## BaIn6Ga2 [P4/mmm]
MACE-MPA-0 (machine-learned potential) results
remark: doubtful: it relaxed to a cell whose proportions differ from the given one's by over 8%
unit cell volume: 246.3 Å³
number of atoms in the cell: 9
volume per atom: 27.37 Å³

## CuHg2GaTe3S [Cm]
PBEsol results
unit cell volume (16 atoms): 447.9 Å³